[DFT (r2SCAN)] Ga₅FeNi₄ (space group P4/mmm) (remark: doubtful: the result may have an error that comes from the set-up or the analysis): first-shell ⟨d⟩ at the Ni site = 2.597 Å